r²SCAN+rVV10 predicts that Ba₂RhPdBi₄ in Amm2 has an interband ε2 (3 eV) of 8.9 and an interband ε2 (5 eV) of 7.7. r²SCAN gives TaVCrRu in P4mm an interband ε2 (3 eV) of 28 and an interband ε2 (5 eV) of 13. r²SCAN gives Nb₃CrRu₂ in Cmmm an interband ε2 (3 eV) of 25 and an interband ε2 (5 eV) of 19. r²SCAN gives Zn₂Ga₄Sn in C2/m an interband ε2 (0.5 eV) of 222, an interband ε2 (0.75 eV) of 135, an interband ε2 (1 eV) of 95, an interband ε2 (1.25 eV) of 71, an interband ε2 (1.5 eV) of 58 and an interband ε2 (2 eV) of 31. r²SCAN predicts that Au₂TaAl in P4mm has an interband ε2 (3 eV) of 16 and an interband ε2 (5 eV) of 11. r²SCAN gives PdPt₄Au in P4/mmm an interband ε2 (0.5 eV) of 144, an interband ε2 (0.75 eV) of 74, an interband ε2 (1 eV) of 52, an interband ε2 (1.25 eV) of 39, an interband ε2 (1.5 eV) of 30 and an interband ε2 (2 eV) of 19. r²SCAN gives HfRhIrCu in Pmmm an interband ε2 (0.5 eV) of 41, an interband ε2 (0.75 eV) of 33, an interband ε2 (1 eV) of 24, an interband ε2 (1.25 eV) of 14, an interband ε2 (1.5 eV) of 16 and an interband ε2 (2 eV) of 32. r²SCAN gives Ti₂In₂C in R3̄m an interband ε2 (3 eV) of 19 and an interband ε2 (5 eV) of 8.3. r²SCAN gives Ti₂PdPt₂ in P4/mbm an interband ε2 (3 eV) of 18 and an interband ε2 (5 eV) of 11. r²SCAN predicts that LiZr₃In₄ in P4/mmm has an interband ε2 (3 eV) of 18 and an interband ε2 (5 eV) of 8.6. r²SCAN gives Pt₈Cu₂Au in C2/m an interband ε2 (3 eV) of 11 and an interband ε2 (5 eV) of 4.8. r²SCAN gives Sr₂AgIn₂ in C2/m an interband ε2 (3 eV) of 7.1 and an interband ε2 (5 eV) of 4.5. r²SCAN predicts that TmCoIn₅ in P4/mmm has an interband ε2 (3 eV) of 18 and an interband ε2 (5 eV) of 6.9. r²SCAN predicts that Y5Ru3 in I4/mcm has an interband ε2 (0.5 eV) of 72, an interband ε2 (0.75 eV) of 50, an interband ε2 (1 eV) of 37, an interband ε2 (1.25 eV) of 32, an interband ε2 (1.5 eV) of 30 and an interband ε2 (2 eV) of 23. r²SCAN gives YZrAu₂ in Amm2 an interband ε2 (3 eV) of 7.7 and an interband ε2 (5 eV) of 7.4. r²SCAN gives Ta₄SiC₂ in Cmcm an interband ε2 (3 eV) of 15 and an interband ε2 (5 eV) of 12. r²SCAN gives MgIn₂Sn₃ in Cmmm an interband ε2 (0.5 eV) of 87, an interband ε2 (0.75 eV) of 49, an interband ε2 (1 eV) of 55, an interband ε2 (1.25 eV) of 56, an interband ε2 (1.5 eV) of 52 and an interband ε2 (2 eV) of 28. r²SCAN predicts that Cu2ZnSnSe3S in Cm has an interband ε2 (0.5 eV) of 3.2, an interband ε2 (0.75 eV) of 3.2, an interband ε2 (1 eV) of 3.9, an interband ε2 (1.25 eV) of 6.0, an interband ε2 (1.5 eV) of 5.8 and an interband ε2 (2 eV) of 3.6. r²SCAN gives TaMoIr₆ in P6̄m2 an interband ε2 (0.5 eV) of 59, an interband ε2 (0.75 eV) of 35, an interband ε2 (1 eV) of 36, an interband ε2 (1.25 eV) of 27, an interband ε2 (1.5 eV) of 29 and an interband ε2 (2 eV) of 36. r²SCAN predicts that Fe₂Co in P3̄m1 has an interband ε2 (0.5 eV) of 24, an interband ε2 (0.75 eV) of 35, an interband ε2 (1 eV) of 28, an interband ε2 (1.25 eV) of 23, an interband ε2 (1.5 eV) of 22 and an interband ε2 (2 eV) of 20. r²SCAN predicts that Mn3InC in Pm-3m has an interband ε2 (3 eV) of 13 and an interband ε2 (5 eV) of 8.6. r²SCAN+U gives Ba₄CrTa₃O₁₂ in Im3̄m an interband ε2 (0.5 eV) of 5.9, an interband ε2 (0.75 eV) of 11, an interband ε2 (1 eV) of 4.2, an interband ε2 (1.25 eV) of 1.7, an interband ε2 (1.5 eV) of 0.76 and an interband ε2 (2 eV) of 0.21. r²SCAN gives Rh₂PdSb in I4/mmm an interband ε2 (3 eV) of 11 and an interband ε2 (5 eV) of 8.5. r²SCAN+rVV10 gives CaAu₂BiSb in P2₁/m an interband ε2 (3 eV) of 16 and an interband ε2 (5 eV) of 6.0. r²SCAN predicts that Ca₂AgSn in P4/mmm has an interband ε2 (3 eV) of 8.5 and an interband ε2 (5 eV) of 3.8. r²SCAN gives Sr₂Mg₃Au₂ in C2/m an interband ε2 (0.5 eV) of 74, an interband ε2 (0.75 eV) of 62, an interband ε2 (1 eV) of 38, an interband ε2 (1.25 eV) of 22, an interband ε2 (1.5 eV) of 16 and an interband ε2 (2 eV) of 14. r²SCAN+rVV10 predicts that La₈SnSb₃Te₄ in R3̄m has an interband ε2 (0.5 eV) of 1.2, an interband ε2 (0.75 eV) of 0.54, an interband ε2 (1 eV) of 0.63, an interband ε2 (1.25 eV) of 3.4, an interband ε2 (1.5 eV) of 5.4 and an interband ε2 (2 eV) of 6.4. r²SCAN predicts that C14 YMg2 in P63/mmc has an interband ε2 (0.5 eV) of 117, an interband ε2 (0.75 eV) of 53, an interband ε2 (1 eV) of 32, an interband ε2 (1.25 eV) of 16, an interband ε2 (1.5 eV) of 9.4 and an interband ε2 (2 eV) of 9.2. r²SCAN predicts that Ti6Au2ON in Fm-3m has an interband ε2 (0.5 eV) of 43, an interband ε2 (0.75 eV) of 38, an interband ε2 (1 eV) of 32, an interband ε2 (1.25 eV) of 28, an interband ε2 (1.5 eV) of 27 and an interband ε2 (2 eV) of 22. r²SCAN predicts that Ca₃Rh₄Ga₄ in I4̄3m has an interband ε2 (3 eV) of 8.7 and an interband ε2 (5 eV) of 5.9. r²SCAN predicts that YIr₆B₅ in C2/m has an interband ε2 (0.5 eV) of 21, an interband ε2 (0.75 eV) of 23, an interband ε2 (1 eV) of 20, an interband ε2 (1.25 eV) of 18, an interband ε2 (1.5 eV) of 19 and an interband ε2 (2 eV) of 20. r²SCAN gives YTi₂Ru₃ in P4/mmm an interband ε2 (0.5 eV) of 34, an interband ε2 (0.75 eV) of 18, an interband ε2 (1 eV) of 17, an interband ε2 (1.25 eV) of 20, an interband ε2 (1.5 eV) of 21 and an interband ε2 (2 eV) of 34.